First-principles data

ordered CuInTe0.5S1.5 in C2 by r²SCAN -> constant-volume heat capacity at 50 K 34.8 J/(mol K), constant-volume heat capacity at 100 K 62.8 J/(mol K), constant-volume heat capacity at 200 K 86.4 J/(mol K), constant-volume heat capacity at 298 K 93.2 J/(mol K), constant-volume heat capacity at 600 K 98.0 J/(mol K), constant-volume heat capacity at 1000 K 99.2 J/(mol K)
Ba3Mg2As4 in C2/m by r2SCAN+rVV10 -> constant-volume heat capacity at 50 K 93.6 J/(mol K), constant-volume heat capacity at 100 K 162.0 J/(mol K), constant-volume heat capacity at 200 K 203.4 J/(mol K), constant-volume heat capacity at 298 K 214.2 J/(mol K), constant-volume heat capacity at 600 K 222.3 J/(mol K), constant-volume heat capacity at 1000 K 223.2 J/(mol K)
CaFe2O4-type strontium yttrium oxide (SrY2O4) by r²SCAN -> constant-volume heat capacity at 50 K 23.1 J/(mol K), constant-volume heat capacity at 100 K 66.5 J/(mol K), constant-volume heat capacity at 200 K 121.8 J/(mol K), constant-volume heat capacity at 298 K 145.6 J/(mol K), constant-volume heat capacity at 600 K 166.6 J/(mol K), constant-volume heat capacity at 1000 K 171.5 J/(mol K)
Ni3B7O13I in F-43c by r2SCAN+U -> constant-volume heat capacity at 50 K 43 J/(mol K), constant-volume heat capacity at 100 K 106 J/(mol K), constant-volume heat capacity at 200 K 228 J/(mol K), constant-volume heat capacity at 298 K 324 J/(mol K), constant-volume heat capacity at 600 K 487 J/(mol K), constant-volume heat capacity at 1000 K 552 J/(mol K)
CuAuAl2Se4 in I-42m by r²SCAN -> constant-volume heat capacity at 50 K 71.2 J/(mol K), constant-volume heat capacity at 100 K 124.0 J/(mol K), constant-volume heat capacity at 200 K 170.4 J/(mol K), constant-volume heat capacity at 298 K 184.8 J/(mol K), constant-volume heat capacity at 600 K 196.0 J/(mol K), constant-volume heat capacity at 1000 K 198.4 J/(mol K)
half-Heusler MgCuBi by r²SCAN -> constant-volume heat capacity at 50 K 29.1 J/(mol K), constant-volume heat capacity at 100 K 54.3 J/(mol K), constant-volume heat capacity at 200 K 68.4 J/(mol K), constant-volume heat capacity at 298 K 71.7 J/(mol K), constant-volume heat capacity at 600 K 74.1 J/(mol K), constant-volume heat capacity at 1000 K 74.7 J/(mol K)
LiYb2Cl5 in C2/c by r²SCAN -> constant-volume heat capacity at 50 K 69.6 J/(mol K), constant-volume heat capacity at 100 K 135.2 J/(mol K), constant-volume heat capacity at 200 K 177.6 J/(mol K), constant-volume heat capacity at 298 K 188.8 J/(mol K), constant-volume heat capacity at 600 K 196.8 J/(mol K), constant-volume heat capacity at 1000 K 198.4 J/(mol K)
ordered Cs0.5Na0.5GaH4 in R-3 by r²SCAN -> constant-volume heat capacity at 50 K 34.2 J/(mol K), constant-volume heat capacity at 100 K 51.0 J/(mol K), constant-volume heat capacity at 200 K 70.2 J/(mol K), constant-volume heat capacity at 298 K 84.6 J/(mol K), constant-volume heat capacity at 600 K 112.8 J/(mol K), constant-volume heat capacity at 1000 K 130.8 J/(mol K)
LaCoN3 in P-1 by r²SCAN -> constant-volume heat capacity at 50 K 24.0 J/(mol K), constant-volume heat capacity at 100 K 49.5 J/(mol K), constant-volume heat capacity at 200 K 78.5 J/(mol K), constant-volume heat capacity at 298 K 94.0 J/(mol K), constant-volume heat capacity at 600 K 111.5 J/(mol K), constant-volume heat capacity at 1000 K 118.5 J/(mol K)
Mg2CoV2O8 in Cmce by r2SCAN+U -> constant-volume heat capacity at 50 K 20 J/(mol K), constant-volume heat capacity at 100 K 82 J/(mol K), constant-volume heat capacity at 200 K 182 J/(mol K), constant-volume heat capacity at 298 K 235 J/(mol K), constant-volume heat capacity at 600 K 294 J/(mol K), constant-volume heat capacity at 1000 K 312 J/(mol K)
YS2 in C2/m by r²SCAN -> constant-volume heat capacity at 50 K 14.1 J/(mol K), constant-volume heat capacity at 100 K 38.7 J/(mol K), constant-volume heat capacity at 200 K 60.9 J/(mol K), constant-volume heat capacity at 298 K 67.8 J/(mol K), constant-volume heat capacity at 600 K 72.9 J/(mol K), constant-volume heat capacity at 1000 K 74.1 J/(mol K)
FeAsP in P21/c by r²SCAN -> constant-volume heat capacity at 50 K 5.7 J/(mol K), constant-volume heat capacity at 100 K 25.8 J/(mol K), constant-volume heat capacity at 200 K 53.4 J/(mol K), constant-volume heat capacity at 298 K 63.6 J/(mol K), constant-volume heat capacity at 600 K 71.7 J/(mol K), constant-volume heat capacity at 1000 K 73.8 J/(mol K)
double perovskite Sm2NiMnO6 by r2SCAN+U -> constant-volume heat capacity at 50 K 27 J/(mol K), constant-volume heat capacity at 100 K 76 J/(mol K), constant-volume heat capacity at 200 K 154 J/(mol K), constant-volume heat capacity at 298 K 194 J/(mol K), constant-volume heat capacity at 600 K 233 J/(mol K), constant-volume heat capacity at 1000 K 243 J/(mol K)
C8H8CoN4O2S2 in P21/c by r2SCAN+rVV10 -> constant-volume heat capacity at 50 K 65 J/(mol K), constant-volume heat capacity at 100 K 138 J/(mol K), constant-volume heat capacity at 200 K 230 J/(mol K), constant-volume heat capacity at 298 K 292 J/(mol K), constant-volume heat capacity at 600 K 425 J/(mol K), constant-volume heat capacity at 1000 K 510 J/(mol K)
K2VBr2F4 in Fmmm by r2SCAN+U -> constant-volume heat capacity at 50 K 76.5 J/(mol K), constant-volume heat capacity at 100 K 135.0 J/(mol K), constant-volume heat capacity at 200 K 182.7 J/(mol K), constant-volume heat capacity at 298 K 200.7 J/(mol K), constant-volume heat capacity at 600 K 217.8 J/(mol K), constant-volume heat capacity at 1000 K 222.3 J/(mol K)
ZnCoIrO6 in P-31c by r2SCAN+U -> constant-volume heat capacity at 50 K 21.6 J/(mol K), constant-volume heat capacity at 100 K 60.3 J/(mol K), constant-volume heat capacity at 200 K 126.0 J/(mol K), constant-volume heat capacity at 298 K 164.7 J/(mol K), constant-volume heat capacity at 600 K 206.1 J/(mol K), constant-volume heat capacity at 1000 K 217.8 J/(mol K)